First-principles data

Crystal & Symmetry & System & Method & Remark & Result \\
\hline
monoclinic ZrO2 & P21/c & interstitial Zr, in the growth that favours it most & r2SCAN with HSE06 band edges & further charges may be stable & formation energy in the +4 charge state with the Fermi level at the valence band maximum -10.16 eV; formation energy in the +3 charge state with the Fermi level at the valence band maximum -7.35 eV; formation energy in the +2 charge state with the Fermi level at the valence band maximum -3.87 eV; formation energy in the +1 charge state with the Fermi level at the valence band maximum 0.06 eV; formation energy in the 0 charge state with the Fermi level at the valence band maximum 4.42 eV \\
SnMg2S4 & Pnma, No. 62 & substitutional Sb on the Sn site (Sb_Sn), at the allowed chemical potentials that minimize its formation energy & r2SCAN with HSE06 band edges & - & formation energy in the +1 charge state with the Fermi level at the valence band maximum -0.95 eV; formation energy in the 0 charge state with the Fermi level at the valence band maximum 0.97 eV; formation energy in the -1 charge state with the Fermi level at the valence band maximum 3.23 eV \\
MgNa4TeO6 & C2, No. 5 & substitutional N on the O site (N_O), 4c site (0.2, 0.65, 0.71), most favorable growth conditions for this defect & r2SCAN with HSE06 band edges & - & formation energy in the +1 charge state with the Fermi level at the valence band maximum 2.30 eV; formation energy in the 0 charge state with the Fermi level at the valence band maximum 3.65 eV; formation energy in the -1 charge state with the Fermi level at the valence band maximum 6.67 eV \\
scheelite-type ZrSiO4 & - & substitutional Al on the Si site (Al_Si), at the allowed chemical potentials that minimize its formation energy & r2SCAN with HSE06 band edges & - & formation energy in the +2 charge state with the Fermi level at the valence band maximum 1.86 eV; formation energy in the +1 charge state with the Fermi level at the valence band maximum 1.57 eV; formation energy in the 0 charge state with the Fermi level at the valence band maximum 1.70 eV; formation energy in the -1 charge state with the Fermi level at the valence band maximum 2.71 eV \\
TlSbP2S6 & P21, No. 4 & H interstitial defect (H_i), at the allowed chemical potentials that minimize its formation energy & r2SCAN+rVV10 with HSE06 band edges & further charges may be stable & formation energy in the +1 charge state with the Fermi level at the valence band maximum -0.12 eV; formation energy in the -1 charge state with the Fermi level at the valence band maximum 2.98 eV \\
α-SnO & P4/nmm & C on O's site, in the growth that favours it most & r2SCAN+rVV10 with HSE06 band edges & further charges may be stable & formation energy in the -1 charge state with the Fermi level at the valence band maximum 3.51 eV; formation energy in the -2 charge state with the Fermi level at the valence band maximum 3.70 eV \\
B-Ta2O5 & C2/c, No. 15 & Si interstitial defect (Si_i), at the allowed chemical potentials that minimize its formation energy & r2SCAN with HSE06 band edges & further charges may be stable & formation energy in the +4 charge state with the Fermi level at the valence band maximum -13.12 eV; formation energy in the +3 charge state with the Fermi level at the valence band maximum -9.42 eV \\
RbSb2Po4 & P-1, No. 2 & H interstitial defect (H_i), at the allowed chemical potentials that minimize its formation energy & r2SCAN+rVV10 with HSE06 band edges & further charges may be stable & formation energy in the +1 charge state with the Fermi level at the valence band maximum 1.27 eV; formation energy in the -1 charge state with the Fermi level at the valence band maximum 2.12 eV \\
Sr2CaBN3 & P4/mmm & O on N's site, site 1a at 0 0 0, in the growth that favours it most & r2SCAN with HSE06 band edges & further charges may be stable & formation energy in the +1 charge state with the Fermi level at the valence band maximum -1.04 eV \\
InCuSiS4 & I-4, No. 82 & Cu-on-In antisite (Cu_In), at the allowed chemical potentials that minimize its formation energy & r2SCAN with HSE06 band edges & - & formation energy in the -2 charge state with the Fermi level at the valence band maximum 3.63 eV \\
α-Al2O3 & R-3c & interstitial Fe, in the growth that favours it most & r2SCAN with HSE06 band edges & further charges may be stable & formation energy in the +4 charge state with the Fermi level at the valence band maximum -5.16 eV; formation energy in the +3 charge state with the Fermi level at the valence band maximum -4.59 eV; formation energy in the +2 charge state with the Fermi level at the valence band maximum -2.51 eV; formation energy in the +1 charge state with the Fermi level at the valence band maximum 2.45 eV; formation energy in the 0 charge state with the Fermi level at the valence band maximum 8.98 eV; formation energy in the -1 charge state with the Fermi level at the valence band maximum 17.33 eV \\
NbAg3Se2S2 & Cmm2, No. 35 & substitutional N on the Se site (N_Se), at the allowed chemical potentials that minimize its formation energy & r2SCAN+rVV10 with HSE06 band edges & further charges may be stable & formation energy in the -1 charge state with the Fermi level at the valence band maximum 4.23 eV \\
ZnMg4Se5 & R3m, No. 160 & missing Zn atom (V_Zn), at the allowed chemical potentials that minimize its formation energy & r2SCAN+rVV10 with HSE06 band edges & further charges may be stable & formation energy in the +3 charge state with the Fermi level at the valence band maximum 1.11 eV; formation energy in the +2 charge state with the Fermi level at the valence band maximum 0.86 eV; formation energy in the 0 charge state with the Fermi level at the valence band maximum 2.38 eV; formation energy in the -1 charge state with the Fermi level at the valence band maximum 3.06 eV; formation energy in the -2 charge state with the Fermi level at the valence band maximum 4.90 eV \\
Ti3O3N2 & Cmcm, No. 63 & substitutional C on the O site (C_O), Wyckoff position 4c at (0, 0.75, 0.25), chemical potentials set by the host's decomposition phases & r2SCAN with HSE06 band edges & further charges may be stable & formation energy in the +1 charge state with the Fermi level at the valence band maximum 2.48 eV; formation energy in the 0 charge state with the Fermi level at the valence band maximum 4.50 eV; formation energy in the -1 charge state with the Fermi level at the valence band maximum 6.36 eV \\
Be2ZnSe3 & Cc, No. 9 & Zn-on-Se antisite (Zn_Se), 4a site (0.1, 0.42, 0.37), most favorable growth conditions for the defect & r2SCAN with HSE06 band edges & further charges may be stable & formation energy in the +2 charge state with the Fermi level at the valence band maximum 0.45 eV; formation energy in the +1 charge state with the Fermi level at the valence band maximum 1.77 eV; formation energy in the 0 charge state with the Fermi level at the valence band maximum 3.67 eV; formation energy in the -1 charge state with the Fermi level at the valence band maximum 6.11 eV; formation energy in the -2 charge state with the Fermi level at the valence band maximum 9.50 eV; formation energy in the -3 charge state with the Fermi level at the valence band maximum 13.65 eV \\
Ag2GeS3 & Cmc21, No. 36 & Ge self-interstitial (Ge_i), at the allowed chemical potentials that minimize its formation energy & r2SCAN with HSE06 band edges & further charges may be stable & formation energy in the +2 charge state with the Fermi level at the valence band maximum 0.21 eV; formation energy in the +1 charge state with the Fermi level at the valence band maximum 1.21 eV; formation energy in the 0 charge state with the Fermi level at the valence band maximum 2.16 eV \\